Task: estimate the PET-MAD-S 1.6 (machine-learned potential) result for wurtzite indium(III) nitride [P63mc].
Answer: unit cell volume (4 atoms) 62.18 Å³

Task: estimate the HSE06+D3 result for Al2SbAs [Pmc21].
Answer: unit cell volume (8 atoms) 199.9 Å³

Q: What does rVV10 give for C11H20N2O3 [P1]?
A: The unit cell volume (Z = 1) is 294.6 Å³.

Q: What does PBEsol give for ordered GaP0.5As0.375Sb0.125 [P3m1]?
A: The unit cell volume (16 atoms) is 352.5 Å³.

Task: estimate the SevenNet-l3i5+D3(BJ) (machine-learned potential) result for ordered ScTa0.5Nb0.5O4 [Cm].
Answer: unit cell volume 333.8 Å³ and number of atoms in the cell 24

Task: estimate the r²SCAN result for BaCuScS3 [Cmcm].
Answer: unit cell volume (24 atoms) 513.4 Å³

Q: What does HSE06 give for Ta6WSi [Pm-3]?
A: The unit cell volume (Z = 1) is 137.8 Å³.

Q: What does LDA give for Rb2YScSeS3 [Pm]?
A: The unit cell volume is 199.2 Å³ and the number of formula units Z is 1.

Q: What does LDA give for Nb3Ru [P4/mmm]?
A: The unit cell volume is 64.13 Å³, the number of atoms in the cell is 4 and the volume per atom is 16.03 Å³.

Task: estimate the SevenNet-0 (machine-learned potential) result for Sc4GaN5 [Immm].
Answer: unit cell volume 222.4 Å³ and number of formula units Z 2

Q: What does rev-vdW-DF2 give for Co3SSe2 [P4/nmm]?
A: The unit cell volume is 201.4 Å³ and the number of atoms in the cell is 12.

Q: What does r²SCAN give for SnGeCO [P3m1]?
A: The unit cell volume is 61.66 Å³, the number of atoms in the cell is 4 and the volume per atom is 15.42 Å³.

Task: estimate the SCAN result for willemite-II Si3N4 [I-43d].
Answer: unit cell volume (28 atoms) 266.2 Å³

Task: estimate the optB88-vdW result for TaW2Ge3Si3 [I4mm].
Answer: unit cell volume (18 atoms) 272.0 Å³

Q: What does rVV10 give for 4H-AgI [P63mc]?
A: The unit cell volume (Z = 4) is 261.3 Å³.

Q: What does r2SCAN+rVV10 give for C13H12O4 [P21]?
A: The unit cell volume (58 atoms) is 511.0 Å³ and the volume per atom is 8.810 Å³.

Task: estimate the r²SCAN result for ZrTe (zirconium monotelluride) [I41md].
Answer: unit cell volume 194.6 Å³ and number of atoms in the cell 8

Q: What does PBE give for Ba2YGaTe5 [Cmc21]?
A: The unit cell volume is 1314 Å³, the number of formula units Z is 4 and the volume per atom is 36.51 Å³.

Task: estimate the r2SCAN+D3(BJ)-ATM result for Cs2ScAlTe4 [C2].
Answer: unit cell volume 677.2 Å³, number of formula units Z 2 and volume per atom 42.32 Å³

Q: What does vdW-DF3-opt1 give for Hg4AgAl3 [P4/mmm]?
A: The unit cell volume is 159.9 Å³ and the number of atoms in the cell is 8.

Q: What does PBEsol give for Ti3Si [Fm-3m]?
A: The unit cell volume is 240.2 Å³ and the number of formula units Z is 4.

Task: estimate the PBEsol result for Ge3P4 [P63/m].
Answer: unit cell volume 322.4 Å³, number of formula units Z 2 and volume per atom 23.03 Å³

Q: What does PET-MAD-S 1.6+D3(BJ) (machine-learned potential) give for ordered Cd0.5Hg0.5Te [P3m1]?
A: The unit cell volume (4 atoms) is 139.0 Å³ and the volume per atom is 34.74 Å³.

Task: estimate the GFN1-xTB (tight binding) result for Si (silicon) [C2/m].
Answer: unit cell volume (16 atoms) 365.7 Å³

Task: estimate the r2SCAN+D4 result for Sb4As2Te3 [P-3m1].
Answer: unit cell volume (9 atoms) 266.3 Å³

Task: estimate the r²SCAN result for CrFe2Pd2 [Fmmm] (remark: doubtful).
Answer: unit cell volume (Z = 4) 274.1 Å³ and volume per atom 13.70 Å³

Q: What does PBEsol give for Mo3GaC2 [P63/mmc]?
A: The unit cell volume (Z = 2) is 145.8 Å³ and the volume per atom is 12.15 Å³.

Task: estimate the r²SCAN result for SrMgAu5 [I-4m2].
Answer: unit cell volume (14 atoms) 282.5 Å³

Task: estimate the r²SCAN result for In2GaPAs2 [P3m1].
Answer: unit cell volume (Z = 1) 154.0 Å³

Q: What does r2SCAN+rVV10 give for Hg4PoS3 [P-43m]?
A: The unit cell volume (8 atoms) is 227.5 Å³ and the volume per atom is 28.44 Å³.

Task: estimate the PBEsol result for In5AlN2Sb4 [P3m1].
Answer: unit cell volume 325.6 Å³ and number of formula units Z 1

Q: What does PBEsol give for YScBN3 [Imm2]?
A: The unit cell volume is 138.9 Å³, the number of atoms in the cell is 12 and the volume per atom is 11.57 Å³.